Calculated properties

TaMn2Co3 (Cmmm) was studied in r²SCAN, where its calculated E_gap with SO coupling equals 0.00 eV. Within r²SCAN, SrZn2Ga2 (I4/mmm, tetragonal) is found to have a plasma energy of 6.04 eV, a square root of the mean-square Fermi velocity of 9.51 ×10⁵ m/s, an electrical resistivity times electron MFP of 13.1 ×10⁻¹⁶ Ω m², a minimum plasma frequency of 5.71 eV, a Drude plasma energy (maximum over directions) of 6.65 eV and a product of resistivity and electron mean free path along the most favourable axis of 11.7 ×10⁻¹⁶ Ω m². Within r²SCAN, Ti2V4Mo3C9 (P-6m2) is found to have an average volume per atom of 9.7 Å³ per atom. BiCuSCl2 (Cmcm, orthorhombic) was studied in r²SCAN, where its electron effective mass m_e* along the a direction equals 0.22 m_e, its c-axis electron effective mass equals 0.47 m_e and its effective mass of electrons along the crystallographic b axis equals 5.7 m_e. Within r²SCAN, Ca2Y4O4TeF6 (I4/mmm, tetragonal) is found to have a heat of formation of -3.93 eV/atom. Within r²SCAN+rVV10 with HSE06 band edges, a N atom occupying a Te lattice site (NTe) in Ga2GeTe (I-42d, tetragonal) (at the defect's most favorable μ limit) is found to have a formation energy with the Fermi level at midgap of 2.03 eV. Experiment gives C8F8 (phase not stated) a density of 2.7 g/cm³. C8F8 (I41/a) was studied in r²SCAN+rVV10, where its density ρ equals 2.18 g/cm³, its formation energy ΔE_cp relative to the most competing phases equals 330 meV atom⁻¹ and its atomization energy per atom equals 5.24 eV/atom. chalcopyrite AgAlS2 (I-42d) (-1.2% biaxial strain in the (110) plane) was studied in PBEsol on HSE06 bands with spin–orbit coupling, where its electron mobility averaged over all directions at 300 K equals 324.1 cm2/V·s, its mean electron mobility in the plane of strain at 300 K equals 324.3 cm2/V·s and its out-of-plane electron mobility at 300 K under in-plane strain equals 323.9 cm2/V·s. Within r²SCAN, Zr2MnNi9 (P4/mmm, tetragonal) is found to have an elastic shear modulus of 88.0 GPa, a Young's modulus of 227 GPa, a Poisson ratio (ν) of 0.29, a density ρ of 8.60 g/cm³, a K of 183 GPa and a universal anisotropy factor A_U of 0.38. Within r²SCAN with HSE06 band edges, a Mg atom occupying a Ga lattice site (MgGa) in CuGa3As2Se2 (P-4m2, tetragonal) (2f (0.5, 0.5, 0.25), growth limit minimizing the defect's ΔH_f) is found to have a formation energy with the Fermi level at midgap of 0.70 eV. GeI2 (R-3m, rhombohedral) was studied in r²SCAN+rVV10, where its energy per unit area required to peel a layer from the bulk equals 13.3 meV/Å^2, its energy of exfoliation equals 68 meV atom⁻¹ and its interlayer binding energy for an energetically more favourable stacking equals 13.6 meV/Å^2. Within r²SCAN shifted to the HSE06 gap, Sn3W(PO4)6 (R3) is found to have a direct absorption edge (α = 1 μm⁻¹) of 4.27 eV, a calculated absorption onset relative to the band gap of 0.06 eV, a direct absorption edge (α = 10 μm⁻¹) of 4.52 eV, an α at 589 nm (direct transitions only) of 0.00 per μm and a maximum theoretical PV efficiency for a 0.5-micrometer-thick absorber (direct absorption only) of 0.0 %. Within r²SCAN, LiPuO4 (P21/c, monoclinic) is found to have a net spin moment of 0.00 μB per atom. Within HSE, Sm2Zr2O7 (Fd-3m, cubic) (remark: 4f levels left out) is found to have a calculated direct band gap of 4.88 eV and a calculated E_gap with SO coupling of 4.83 eV. Within DD-RSH-CAM, Al on Zn's site in Zn2BeO3 (Imm2) is found to have a (+/0) defect level above the top of the valence band of 5.11 eV and a (+/0) defect level below the bottom of the conduction band of 0.06 eV. Within r²SCAN, VCrNi6 (Amm2) is found to have a principal EFG component V_zz at the V site of -1.05 ×10²¹ V/m², an asymmetry parameter of the electric field gradient at V of 0.41, a V NQCC (absolute value) of 1.33 MHz, a highest ν_NQR(V) of 0.279 MHz, a principal EFG component V_zz at the Cr site of -0.50 ×10²¹ V/m² and an asymmetry parameter of the electric field gradient at Cr of 0.91.